Computed values

At the r²SCAN+D4 level, Bi₂PtO₄ (P1̄) shows a unit cell volume (7 atoms) of 104.6 Å³ and a volume per atom of 14.94 Å³.

At the r²SCANh level, Sr23AgW7TcO48 (P-1) shows a unit cell volume of 1167 Å³ and a number of atoms in the cell of 80.

According to DFT (LDA), Ba₂AlNbO₆ (Fm3̄m) has a unit cell volume of 488.7 Å³ and a number of formula units Z of 4.

At the r²SCAN+U level, Li₃Ni₄F₁₈ (R3) shows a unit cell volume (hexagonal axes, 75 atoms) of 786.8 Å³ and a volume per atom of 10.49 Å³.